{"compound": "Au9In4 with Zn substituted for 4 of the 36 Au atoms", "method": "r2SCAN meta-GGA", "remark": "it fails the test of stability", "ΔV/V on formation from the elements [%]": -2.38, "heat of formation [eV/atom]": -0.174, "formation energy relative to competing phases [eV/atom]": 0.033}
{"compound": "Ba3Cu3Sc4O12", "space_group": "I4/mcm, no. 140", "method": "r2SCAN meta-GGA", "C_V at 50 K [J/(mol K)]": 86, "C_V at 100 K [J/(mol K)]": 205, "C_V at 200 K [J/(mol K)]": 370, "C_V at 298 K [J/(mol K)]": 447, "C_V at 600 K [J/(mol K)]": 519, "C_V at 1000 K [J/(mol K)]": 537}
{"compound": "Hg2SnGeAs4", "space_group": "I-4, no. 82", "method": "r2SCAN+rVV10", "energy above the hull (EAH) [meV atom⁻¹]": 38, "E_coh [eV per atom]": 2.67, "DOS at E_F [per eV per atom]": 0.004, "bare linear specific-heat coefficient γ_b [mJ/(mol K²)]": 0.072, "density [g/cc]": 6.98, "formation energy per atom including spin-orbit coupling [eV per atom]": -0.026}
{"compound": "BaSrB12", "space_group": "Fm-3m, no. 225", "method": "r2SCAN meta-GGA", "energy above the hull (EAH) [meV atom⁻¹]": 4, "E_coh [eV per atom]": 6.09, "DOS at E_F [per eV per atom]": 0.009, "bare linear specific-heat coefficient γ_b [mJ/(mol K²)]": 0.3, "density [g/cc]": 3.89}
{"compound": "Ni2In3 with Ga substituted for 4 of the 12 In atoms", "method": "r2SCAN meta-GGA", "ΔV/V on formation from the elements [%]": -12.8, "heat of formation [eV/atom]": -0.283, "formation energy relative to competing phases [eV/atom]": 0.0079}
{"compound": "Sr2Cu7O9", "space_group": "P4_2/mmc, no. 131", "system": "element: Sr", "method": "HSE06, harmonic, at constant volume", "C_V (298 K, harmonic, HSE06) [J/(mol K)]": 364}
{"compound": "LaMnHfO5", "space_group": "P31m", "method": "PET-OMat, harmonic, at constant volume, on a structure that the potential relaxed and DFT didn't", "lattice specific heat C_v at 298 K (harmonic phonons, ML potential) [J/(mol K)]": 160.0}
{"compound": "Na2ScRuO6", "space_group": "P4/mmm, no. 123", "system": "67% unlike-species pairs, P4/mmm ordering", "method": "PBEsol+DMFT", "Sommerfeld coefficient γ [mJ/(mol K²)]": 19.91}
{"compound": "Ru2AlP", "space_group": "P4/mmm, no. 123", "method": "r2SCAN meta-GGA", "energy above the hull (EAH) [meV atom⁻¹]": 87, "E_coh [eV per atom]": 5.49, "DOS at E_F [per eV per atom]": 0.16, "bare linear specific-heat coefficient γ_b [mJ/(mol K²)]": 1.48, "density [g/cc]": 8.49}
{"compound": "NiRu2Ga3", "space_group": "Cmmm, no. 65", "method": "r2SCAN meta-GGA", "energy above the hull (EAH) [meV atom⁻¹]": 0.0, "E_coh [eV per atom]": 4.70, "DOS at E_F [per eV per atom]": 0.22, "bare linear specific-heat coefficient γ_b [mJ/(mol K²)]": 3.12, "density [g/cc]": 9.98}
{"compound": "YPd12In3", "space_group": "P4/mmm, no. 123", "method": "r2SCAN meta-GGA", "energy above the hull (EAH) [meV atom⁻¹]": 23, "E_coh [eV per atom]": 4.36, "DOS at E_F [per eV per atom]": 0.66, "bare linear specific-heat coefficient γ_b [mJ/(mol K²)]": 24.8, "density [g/cc]": 10.89}
{"compound": "Mn2CuAl3", "space_group": "Cmmm, no. 65", "method": "r2SCAN meta-GGA", "energy above the hull (EAH) [meV atom⁻¹]": 9, "E_coh [eV per atom]": 3.81, "DOS at E_F [per eV per atom]": 0.30, "bare linear specific-heat coefficient γ_b [mJ/(mol K²)]": 4.32, "density [g/cc]": 5.22}